Within r2SCAN meta-GGA, tetragonal CsSnBr3 is found to have a unit cell volume (10 atoms) of 391.7 Å³.
cubic Os2TaGa (No. 225) was studied in DFT (PBEsol), where its cell volume V equals 235.8 Å³ and its number of formula units Z equals 4.
defect chalcopyrite ZnIn2Se4 was studied in r2SCAN+rVV10, where its cell volume (14 atoms) equals 375.1 Å³ and its volume per atom equals 26.79 Å³.
tetragonal Fe6PtCo (No. 123) was studied in DFT (PBEsol), where its unit cell volume (Z = 1) equals 94.22 Å³.
orthorhombic YLuCo4Ge4 (No. 65) was studied in PET-OMat-S (machine-learned potential), where its unit-cell volume (20 atoms) equals 313.1 Å³.
Within r2SCAN meta-GGA, tetragonal MgRh2Ga4 (No. 136) is found to have a unit cell volume (14 atoms) of 223.3 Å³.
Within DFT (PBE), trigonal NaCrVF6 (No. 163) is found to have a conventional cell volume of 220.3 Å³ and a number of formula units Z of 2.
Within r2SCAN+SOC, tetragonal Hf2ZrCuN (No. 123) is found to have a conventional cell volume (5 atoms) of 83.26 Å³.
PbBi6O4(PO4)4 (P-1) was studied in r2SCAN meta-GGA, where its unit cell volume (Z = 1) equals 428.4 Å³.
Within r2SCAN+rVV10, monoclinic Ir2SiO7 (No. 15) is found to have a volume of the unit cell of 381.6 Å³ and a number of formula units Z of 4.
Within r2SCAN+D4, SbAsS3 (Pna21) is found to have a conventional cell volume (20 atoms) of 532.8 Å³.
Within revPBE+D3(BJ)+U, trigonal Cu2InGaO4 (No. 164) is found to have a cell volume V of 99.82 Å³ and a number of formula units Z of 1.
Within Stillinger-Weber (force field), rhombohedral HgCdSTe (No. 160) is found to have a unit-cell volume (hexagonal axes) of 347.9 Å³ and a number of atoms in the cell of 12.
Within rev-vdW-DF2, rhombohedral AsI3 (No. 148) (remark: it relaxed far from the starting structure) is found to have a conventional cell volume (hexagonal axes) of 886.1 Å³ and a number of formula units Z of 6.
tetragonal ZnS (No. 136) was studied in HSEsol, where its cell volume V equals 162.2 Å³, its number of atoms in the cell equals 8 and its volume per atom equals 20.27 Å³.
tetragonal TiAuAl2 (No. 123) was studied in DFT-LDA, where its unit cell volume (4 atoms) equals 60.75 Å³.